Formula, Symmetry, Method, Remark, Result
NbAs2, C2/m, DFT-PBE, -, conventional cell volume 220.1 Å³; number of formula units Z 4; volume per atom 18.34 Å³
PdBa, P63/mmc, DFT-r2SCAN, -, conventional cell volume (4 atoms) 124.6 Å³
AlAgGe2O6, C2/c, DFT-r2SCAN, -, conventional cell volume 455.6 Å³; number of formula units Z 4
Zn2TaTi, P4/mmm, MACE-MPA-0 (machine-learned potential), -, conventional cell volume 63.45 Å³; number of formula units Z 1
Ti5W, P4/mmm, DFT-HSE06, -, conventional cell volume (Z = 1) 102.2 Å³; volume per atom 17.03 Å³
Mg3ZnO4, P4/mmm, PET-MAD-S 1.6+D3(BJ) (machine-learned potential), -, conventional cell volume 74.10 Å³; number of formula units Z 1
AlScYN3, P3m1, SevenNet-l3i5 (machine-learned potential), -, conventional cell volume (Z = 1) 69.42 Å³; volume per atom 11.57 Å³
GeB3O6, Pa-3, DFT-r2SCAN, -, conventional cell volume (Z = 8) 1074 Å³; volume per atom 13.42 Å³
Co, Fm-3m, DFT-PBEsol, -, conventional cell volume (4 atoms) 41.48 Å³; volume per atom 10.37 Å³
NiCoMo2Si2, R-3m, MACE-MPA-0 (machine-learned potential), doubtful: it relaxed to a cell whose proportions differ from the given one's by over 8%, conventional cell volume (hexagonal axes) 257.6 Å³; number of atoms in the cell 18
HfCd4SiO8, P2/m, DFT-PBEsol, -, conventional cell volume (14 atoms) 167.4 Å³; volume per atom 11.96 Å³
Ru3OsTe4Se4, C2/m, DFT-PBEsol, -, conventional cell volume 492.5 Å³; number of atoms in the cell 24; volume per atom 20.52 Å³